DFT results

Al3O3N (Pnma) was studied in r2SCAN, where its mean phonon frequency (Al) equals 432 cm-1, its mean phonon frequency (O) equals 513 cm-1 and its mean phonon frequency (N) equals 673 cm-1.

Within r2SCAN, Cu4NiSi2S7 (P1, no. 1) is found to have a mean phonon frequency of 243 cm-1, a Debye temperature of the mean phonon frequency of 466 K, a widest phonon gap of 46 cm-1, a zero point energy of 45.1 meV/atom and an isochoric specific heat at 298 K of 0.513 J/(g K).

BiAs2S4 (P1, no. 1) was studied in r2SCAN+rVV10, where its mean phonon frequency (Bi) equals 71 cm-1, its mean phonon frequency (As) equals 157 cm-1 and its mean phonon frequency (S) equals 216 cm-1.

NiGa2Cl8 (C2/c, no. 15) was studied in r2SCAN+U+rVV10, where its mean phonon frequency (Ni) equals 165 cm-1, its mean phonon frequency (Ga) equals 194 cm-1 and its mean phonon frequency (Cl) equals 188 cm-1.